First-principles data

Y₃Mg₃Ni₂ (C2/m, no. 12) by DFT (r2SCAN) => real part ε1 of the complex permittivity for 633 nm light -2.7, ε2 at 633 nm 16